First-principles data

Crystal; Symmetry; Theory; Result
In₃₂RuAs₇P₂₄; P1; HSEsol; "volume of the unit cell 1625 Å³; number of atoms in the cell 64; volume per atom 25.39 Å³"
Rb2NaSbSe4; I-42m; r2SCAN+rVV10; "cell volume 500.2 Å³; number of formula units Z 2"
SrHfSbBi; R3m; PET-MAD-S 1.6 (machine-learned potential); "volume of the conventional unit cell (hexagonal axes, 12 atoms) 372.1 Å³; volume per atom 31.01 Å³"
Sr2HfZrO6; I4/m; vdW-DF; "volume of the unit cell 289.9 Å³; number of formula units Z 2; volume per atom 14.50 Å³"
Na2Te; Fm-3m; r2SCAN+rVV10; volume of the conventional unit cell (Z = 4) 379.3 Å³
Cu2O; Fd-3m; r2SCAN; volume of the conventional unit cell (24 atoms) 587.3 Å³
TaLaBa₂O₆; C2/m; PBE; "unit cell volume 331.1 Å³; number of formula units Z 2"
ZrPdRa₂O₆; R3m; r2SCAN; volume of the unit cell (hexagonal axes, Z = 6) 919.2 Å³